Simulation summary

* Sr3La4 in Cm: PBEsol unit cell volume (Z = 2) 564.9 Å³
* β-molybdenum diboride in R$\bar{3}$m: PET-OMat-S (machine-learned potential) volume of the unit cell (hexagonal axes, Z = 6) 165.5 Å³